FeCoPd2 [Pmmm] by DFT (PBEsol) → cell volume V 51.79 Å³, number of atoms in the cell 4
CsCoCl<sub>3</sub> (cesium trichlorocobaltate(II)) [P6<sub>3</sub>/mmc, hexagonal] by PET-OMat-S (machine-learned potential) → cell volume V (10 atoms) 284.7 Å³
Sn2LaTaO6 [R-3] by DFT (PBE) → cell volume V (hexagonal axes, Z = 3) 474.1 Å³
Hg3ZnTe4 [Fmm2] by DFT (PBEsol) → cell volume V 1045 Å³, number of formula units Z 4
CdI2-type hafnium(IV) selenide by PBE+D3(BJ) → cell volume V (Z = 1) 72.54 Å³, volume per atom 24.18 Å³
AlB<sub>4</sub>N<sub>5</sub> [I-4, tetragonal] by BEEF-vdW → cell volume V (20 atoms) 135.8 Å³
In3AlP4 [Cm] by vdW-DF-cx → cell volume V (16 atoms) 395.7 Å³, volume per atom 24.73 Å³
MgPbSSe [R3m, rhombohedral] by PET-MAD-S 1.6 (machine-learned potential) → cell volume V (hexagonal axes) 332.8 Å³, number of atoms in the cell 12
HgBe2Te3 [Cc] by hybrid DFT (HSE06) → cell volume V (Z = 4) 622.3 Å³
CaCl<sub>6</sub>HgLi<sub>2</sub> [R3, rhombohedral] by DFT (r2SCAN) → cell volume V (hexagonal axes) 682.5 Å³, number of atoms in the cell 30
β-lithium orthophosphate by hybrid DFT (HSE06) → cell volume V (Z = 2) 154.1 Å³, volume per atom 9.630 Å³
BaMgH4 [Cmcm] by DFT (r2SCAN) → cell volume V 323.5 Å³, number of formula units Z 4
Cs<sub>5</sub>K<sub>5</sub>Se<sub>3</sub>Te<sub>2</sub> [R3m, rhombohedral] by DFT (PBE) → cell volume V (hexagonal axes, 45 atoms) 2196 Å³, volume per atom 48.81 Å³
AlIrSc [P-62m, hexagonal] by DFT (r2SCAN) → cell volume V (Z = 3) 153.6 Å³
RhBi2 [P-1] by r2SCAN+D4 → cell volume V 306.7 Å³, number of atoms in the cell 12, volume per atom 25.56 Å³
Au2Zn3 [R-3m] by DFT (PBEsol) → cell volume V (hexagonal axes, Z = 3) 227.4 Å³
MoGe<sub>2</sub> (molybdenum digermanide) [P6<sub>2</sub>22, hexagonal] by DFT (r2SCAN) → cell volume V 135.3 Å³, number of atoms in the cell 9
Li<sub>2</sub>O<sub>6</sub>PTa [R-3, rhombohedral] by DFT (PBE) → cell volume V (hexagonal axes) 273.6 Å³, number of formula units Z 3
AlCo<sub>2</sub>V [Fm-3m, cubic] by MACE-MPA-0 (machine-learned potential) → cell volume V 189.9 Å³, number of atoms in the cell 16, volume per atom 11.87 Å³
CoZr32Te31 [Cm] by DFT (r2SCAN) → cell volume V 3156 Å³, number of atoms in the cell 128
Li2HgPd2O4 [C2/m] by DFT (PBE) → cell volume V 239.0 Å³, number of formula units Z 2
double perovskite caesium silver antimony chloride [Fm-3m, cubic] by DFT (PBE) → cell volume V 1276 Å³, number of formula units Z 4
LiO<sub>2</sub>Ta [P6<sub>3</sub>/mmc, hexagonal] by DFT (PBE) → cell volume V (8 atoms) 77.76 Å³
CdIn<sub>4</sub>Li<sub>4</sub>S<sub>6</sub>Se<sub>4</sub>Zn [C2, monoclinic] by r2SCAN+rVV10 → cell volume V 942.4 Å³, number of formula units Z 2
As<sub>10</sub>Ru<sub>4</sub>Sb<sub>2</sub>Th [C2/m, monoclinic] by DFT (r2SCAN) → cell volume V (Z = 2) 652.5 Å³
C<sub>7</sub>Ca<sub>4</sub>Li<sub>3</sub>N<sub>5</sub> [Cm, monoclinic] by DFT (r2SCAN) → cell volume V (38 atoms) 490.6 Å³
BCuN<sub>4</sub>Si<sub>2</sub> [Pmn2<sub>1</sub>, orthorhombic] by hybrid DFT (HSE06) → cell volume V 136.5 Å³, number of atoms in the cell 16, volume per atom 8.530 Å³
Ag<sub>2</sub>CaGe<sub>2</sub> [Fmmm, orthorhombic] by PET-OMat-S (machine-learned potential) → cell volume V 420.1 Å³, number of atoms in the cell 20
TiSe<sub>3</sub> (titanium triselenide) [P2<sub>1</sub>/m, monoclinic] by GFN1-xTB (tight binding) (remark: doubtful) → cell volume V (Z = 2) 149.5 Å³, volume per atom 18.69 Å³
O<sub>7</sub>Sn<sub>2</sub>Zn<sub>3</sub> [Cmc2<sub>1</sub>, orthorhombic] by DFT (r2SCAN) → cell volume V (48 atoms) 531.4 Å³, volume per atom 11.07 Å³
BeCd<sub>2</sub>Te<sub>6</sub>Zn<sub>3</sub> [P3m1, trigonal] by PET-OMat-S (machine-learned potential) → cell volume V 366.8 Å³, number of formula units Z 1, volume per atom 30.57 Å³
MoN<sub>6</sub>Nb<sub>5</sub> [Amm2, orthorhombic] by DFT (PBE) → cell volume V (24 atoms) 254.6 Å³